Computed values

Within DFT-r2SCAN, BaSrSn2 (space group No. 26) is found to have an energy of formation of -0.79 eV per atom.

VRh3 (space group Pm-3m) was studied in DFT-r2SCAN, where its energy of formation equals -0.41 eV per atom.

K2PaPuO6 (space group P4/mmm) was studied in r²SCAN+U, where its energy of formation equals -3.11 eV per atom.

Cd2Pb2Sb3P (space group No. 5) was studied in PET-MAD-S 1.6 (machine-learned potential), where its energy of formation equals 0.02 eV per atom.

Within RPA@r²SCAN, Zn2PtO4 (space group Cmmm) is found to have an energy of formation of -1.18 eV per atom.

Within MACE-MPA-0 (machine-learned potential), PtCoGeSi (space group No. 99) is found to have an energy of formation of -0.31 eV per atom.

Cs2RbYH5F (space group No. 107) was studied in DFT-r2SCAN, where its energy of formation equals -0.92 eV per atom.

Zr3TiO8 (space group Ia-3) was studied in DFT-HSE06, where its energy of formation equals -3.39 eV per atom.

SrVS3 (space group Cmc21) was studied in DFT-r2SCAN (remark: doubtful: it includes the strain energy of another functional's geometry), where its energy of formation equals -1.51 eV per atom.

Within SCAN, MoTi5C4Si2 (space group No. 156) (remark: doubtful: it includes the strain energy of another functional's geometry) is found to have an energy of formation of -0.83 eV per atom.

Rb3Pd2O4 (space group No. 63) was studied in DFT-r2SCAN, where its energy of formation equals -1.13 eV per atom.

Within AM05, Li3Al2 (space group No. 166) is found to have an energy of formation of -0.14 eV per atom.

Within DFT-r2SCAN, LaSc2F3At6 (space group Cm) (remark: doubtful: it includes the strain energy of another functional's geometry) is found to have an energy of formation of -2.38 eV per atom.

Within DFT-r2SCAN, SrPdZnGa (space group No. 160) is found to have an energy of formation of -0.56 eV per atom.

Within DFT (LDA), Sc2AsP (space group No. 166) is found to have an energy of formation of -1.53 eV per atom.

C7H6Cl3NO3 (space group No. 19) was studied in r²SCAN+rVV10, where its energy of formation equals -0.39 eV per atom.

Co2NiCu3Sn6 (space group No. 148) was studied in SOGGA, where its energy of formation equals -0.15 eV per atom.

Within DFT-PBEsol, SnGeO4 (space group No. 30) is found to have an energy of formation of -1.69 eV per atom.

Within DFT-r2SCAN, Y2ZnGa3 (space group Fmmm) is found to have an energy of formation of -0.70 eV per atom.

Within r²SCAN+rVV10, Sr3As2 (tristrontium diarsenide) (space group No. 164) is found to have an energy of formation of -1.33 eV per atom. Experimentally, Sr3As2 (phase not stated) has a formation enthalpy of -147.3 kcal/mol (298 K).

TaMo3Au2 (space group Amm2) was studied in DFT (LDA) (remark: doubtful: it includes the strain energy of another functional's geometry), where its energy of formation equals 0.08 eV per atom.

Within DFT-r2SCAN, LiAlW4Si7N16 (space group No. 166) is found to have an energy of formation of -1.14 eV per atom.

Within DFT-r2SCAN, Ba2Sn3O8 (space group No. 12) is found to have an energy of formation of -2.32 eV per atom.

Within DFT-HSE06, W5Pt (space group No. 65) is found to have an energy of formation of 0.13 eV per atom.

Within r²SCAN+rVV10, KCuPuTeS2 (space group No. 11) is found to have an energy of formation of -1.33 eV per atom.

Within DFT-PBEsol, LaAuSi (space group No. 194) is found to have an energy of formation of -0.88 eV per atom.

Within DFT-r2SCAN, Mn3Ir4Ga (space group Pmmm) (remark: doubtful: it includes the strain energy of another functional's geometry) is found to have an energy of formation of -0.30 eV per atom.

Within r²SCAN+U, Li2FeCl4 (dilithium iron tetrachloride) (space group No. 74) is found to have an energy of formation of -1.70 eV per atom.

FeCo2Pb3 (space group No. 51) was studied in DFT-r2SCAN, where its energy of formation equals 0.34 eV per atom.

Cu2CdSiTeSe3 (space group Cm) was studied in DFT-r2SCAN, where its energy of formation equals -0.40 eV per atom.

Within DFT-HSE06, BaSrLa2Pt8 (space group No. 71) is found to have an energy of formation of -0.97 eV per atom.

Within DFT-r2SCAN, LiMnRu8 (space group No. 187) is found to have an energy of formation of 0.05 eV per atom.